DFT results

r2SCAN gives Zr3GeO7 [R3m, No. 160] a unit cell volume (hexagonal axes) of 384.8 Å³, a number of formula units Z of 3 and a volume per atom of 11.66 Å³. r²SCAN+rVV10 predicts that AlSiS3 [C2/m, No. 12] has a unit cell volume (20 atoms) of 386.0 Å³. r2SCAN gives CaTi2Te5 [P21/m, No. 11] a unit cell volume of 471.0 Å³ and a number of formula units Z of 2. PBEsol gives YIn2AlN4 [I4/mmm, No. 139] a unit cell volume of 194.0 Å³, a number of formula units Z of 2 and a volume per atom of 12.12 Å³. r2SCAN predicts that PdAl31O48 [R3, No. 146] has a unit cell volume (hexagonal axes) of 2062 Å³ and a number of formula units Z of 3. MACE-MPA-0 (machine-learned potential) gives PbSn [Pm-3m, No. 221] a unit cell volume (Z = 1) of 59.18 Å³. r²SCAN+U gives Ra5Ni5F29 [P1] a unit cell volume (Z = 1) of 572.1 Å³. LDA gives GeSc2Te4 [I-4m2, No. 119] a unit cell volume of 378.0 Å³ and a number of formula units Z of 2.